Computed values

DFT (r2SCAN) run on AlCa6Ga2 [Immm] finished: ħω_p = 2.09 eV, v_F,rms = 2.63 ×10⁵ m/s, λ × ρ_0 = 34.9 ×10⁻¹⁶ Ω m², lowest plasma frequency ω_p = 1.73 eV, ħω_p (max) = 2.66 eV, product of bulk resistivity and mean free path (ρ_0λ) along the optimal axis = 28.6 ×10⁻¹⁶ Ω m²
DFT (r2SCAN) run on RuTa2W [Fm-3m] finished: formation enthalpy = -0.32 eV per atom
r2SCAN+rVV10 run on Ba2Sb4SiS10 [P42/mbc] finished: main component V_zz of the EFG tensor at Ba = -3.10 ×10²¹ V/m², η_Q(Ba) = 0.52, Ba quadrupolar coupling constant C_Q (absolute value) = 17.7 MHz, highest NQR transition frequency for Ba = 9.23 MHz, main component V_zz of the EFG tensor at Si = -0.74 ×10²¹ V/m², η_Q(Si) = 0.00
DFT (r2SCAN) run on yttrium oxytungstate [P2_12_12_1], 300 K finished: a-axis κ_ph within one 100 nm crystallite = 2.4 W m-1 K-1, grain-interior phonon thermal conductivity parallel to b at 100 nm grain size = 2.2 W m-1 K-1, phonon thermal conductivity in the c direction inside one 100 nm grain = 2.2 W m-1 K-1
hybrid DFT (HSE06) run on O8Po3Te [Ia-3] finished: theoretical bandgap energy = 1.87 eV
DFT (r2SCAN) run on N4Ti4V [I4/m] finished: m(Ti) = -0.05 μB, m(V) = 1.22 μB
DFT (r2SCAN) run on CaGeNiSi2 [I4mm] finished: volume per atom = 16.6 Å³/atom
DFT (r2SCAN) run on delta′-Ti2N [I41/amd] finished: avg. imaginary dielectric constant from band-to-band transitions (800–2500 nm) = 35.5, average C_abs/V of a small sphere in water (λ = 700–1350 nm) = 4.7 μm² per μm³, average C_abs/V of a small sphere in water (λ = 400–700 nm) = 16.0 μm² per μm³
DFT-PBEsol run on N6NbTi5 [P-3m1] finished: lowest Γ-point phonon frequency excluding acoustic modes (imaginary reported as negative) = 118.1 cm-1
DFT (r2SCAN) run on Ge3STe5 [Cc] finished: net spin moment = 0.00 μB per atom
r2SCAN+U run on AlCuF6Ni [P-31c] finished: shear modulus = 12.0 GPa, Young's modulus = 34.1 GPa, negative ratio of transverse to axial strain = 0.42, crystallographic density D_x = 4.26 g/cm3, bulk modulus B = 62.7 GPa, universal anisotropy index A^U = 6.9
hybrid DFT (HSE06) run on CdZnGe2P4 [I-4], Sb on Ge's site, site 2d at 0 0.5 0.75 finished: (0/+1) thermodynamic transition level above the valence band edge = 1.54 eV, (0/+1) thermodynamic transition level below the conduction band edge = 0.30 eV, (-1/0) thermodynamic transition level above the valence band edge = 1.79 eV, (-1/0) thermodynamic transition level below the conduction band edge = 0.05 eV